Formula; Space group; Functional; Mean atomic volume [A^3/atom]
C1 Hf2 N3 Nb2; P4mm, No. 99; r²SCAN+rVV10; 11.3